{"compound": "K2Na2BaP2", "space_group": "R-3m", "method": "hybrid DFT (HSE06)", "calculated direct gap E_g^dir [eV]": 1.63}